Calculated properties

When FeSe (P63/mmc) is calculated with GGA-PBEsol (remark: other calculations of this phase find no net moment), the total spin moment per formula unit is 1.79 μB.